DFT results

[r2SCAN] Ir3PtAl4 [P4/mmm]: density of states at the Fermi energy including spin-orbit interaction = 0.18 per eV per atom, E_coh (SOC) = 5.82 eV/atom
[vdW-DF3-opt1] (100) Au2SnBi surface [Pmmn], film thickness 6.6 Å: workfunction = 4.63 eV
[r2SCAN] Nb14RhPt [Cmmm]: atomic volume = 17.5 Å³/atom
[HSE06] bulk 2H-WSe2 [P63/mmc], Al_i migration, q=+1: migration barrier within the (0 0 1) plane = 1.30 eV
[r2SCAN+SOC] (001) Sc3SeS2 surface [Immm], film thickness 5.6 Å: workfunction = 2.73 eV
[r2SCAN] W3Mo5 [Cmmm]: Bader partial charge averaged over W sites = -0.11 e, Bader partial charge averaged over Mo sites = 0.06 e
[Meep, on r2SCAN] NaFe3Al9 [C2/m]: ER of the wire-grid polarizer (WGP) at 193 nm = 12.2 dB, WGP transmission T (λ = 193 nm) = 31 %
[r2SCAN] NbMnSi [P4/nmm]: Nb 4d projected DOS at the Fermi level (states/eV per Nb atom) = 0.74, Mn 3d projected DOS at the Fermi level (states/eV per Mn atom) = 0.54, Si 3p projected DOS at the Fermi level (states/eV per Si atom) = 0.080
[r2SCAN] La3MnFeS7 [P63]: La-projected mean phonon frequency = 102 1/cm, Mn-projected mean phonon frequency = 143 1/cm, Fe-projected mean phonon frequency = 214 1/cm, S-projected mean phonon frequency = 220 1/cm
[r2SCAN] CuZn2InSe4 [Cm]: atomic volume = 23.7 Å³/atom
[r2SCAN] Zr2NbGe [P4/mmm]: atomic volume = 19.4 Å³/atom
[PET-OMAD-S (machine-learned potential)] B2AsBi [P-4m2]: atomic volume = 16.6 Å³/atom
[r2SCAN] alpha-BaCaAlF7: formation energy relative to the convex hull = 0.0 meV per atom, cohesive energy of the solid = 5.51 eV/atom, mass density = 4.16 g cm⁻³
[r2SCAN] Y3Au2Ga4 [C2/m]: density of electronic states at εF = 0.32 per eV per atom
[r2SCAN] La2Pd3CuAs4 [P-4m2]: interband part of Im ε(ω) at a photon energy of 0.5 eV = 56, interband part of Im ε(ω) at a photon energy of 0.75 eV = 44, interband part of Im ε(ω) at a photon energy of 1 eV = 25, interband part of Im ε(ω) at a photon energy of 1.25 eV = 18, interband part of Im ε(ω) at a photon energy of 1.5 eV = 12, interband part of Im ε(ω) at a photon energy of 2 eV = 13
[LDA] GaAl5P3As3 [Pmm2], neutral V_As center (site 1 of 3), 24-atom supercell, elemental reference states (remark: doubtful: it includes the strain energy of another functional's geometry): formation enthalpy = 4.00 eV